Computed values

Within r2SCAN+rVV10, trigonal Rb2FrBr3 in P-3m1 is found to have a ΔHf of -1.96 eV atom⁻¹.

rhombohedral GeAs2Se4 in R-3m was studied in r2SCAN + SOC (remark: The undoped crystal's own electrons and holes change the coefficient by 10 μV/K or more up to 10¹⁸ per cm³ at 600 K and up to 10¹⁹ at 900 K, and the second set's often at heavier doping and lower temperature too. Those values, of which some even have their sign reversed, hang on the gap, and on giving electrons and holes the same relaxation time. r2SCAN usually makes a gap too narrow. HSE06 gives these bands a gap of 0.75 eV), where its S (undoped, τ ∝ 1/DOS, 300 K) equals -789 uV/K, its S (undoped, τ ∝ 1/DOS, 600 K) equals -367 uV/K and its S (undoped, τ ∝ 1/DOS, 900 K) equals -241 uV/K.

orthorhombic CrNbZr in Imma was studied in DFT (r2SCAN), where its net magnetic moment μ equals 0.00 μ_B/atom.

tetragonal AuRhTi4 in P4/mmm was studied in DFT (r2SCAN), where its c-axis resistivity–mean free path product equals 30.39 10⁻¹⁶ Ω m².

Within DFT (r2SCAN), rhombohedral Ta3C2 in R-3m is found to have a density of states at the Fermi level with spin-orbit coupling of 0.24 per eV per atom and a cohesion energy calculated with SO coupling of 8.26 eV atom⁻¹.

Be2CuInTe4 in I-42m was studied in DFT (LDA), where its effective mass of electrons equals 0.32 m0.

Within r2SCAN with HSE06 band edges, the point defect Li_Zn in rhombohedral W2Zn2SrBa3O12 in R3m (site 3a at 0 0 0.63, in the growth that favours it most) is found to have a formation energy (charge -1, Fermi level at VBM) of 1.83 eV.

Within optB86b-vdW, rhombohedral ScGeSbSe4 in R3m (-0.8% biaxial strain in the (0001) plane) (remark: doubtful: the gap is so narrow that the bands may be crossed or inverted) is found to have a theoretical smallest direct gap of 0.240 eV.